We ran perturbation theory (r2SCAN) on ThNiSn (F-43m) and found that its electronic permittivity, as AMSET was given it is 25.6.
When Cs2SnBr6 (Fm-3m) is calculated with perturbation theory (r2SCAN), the electronic permittivity, as AMSET was given it is 3.2.